When Cu2O2Sr in I4_1/amd, #141 is calculated with HSE06 hybrid DFT, the computed band-gap energy is 3.18 eV. When it is measured, the optical gap is 3.3 eV (tetragonal, direct, approximate).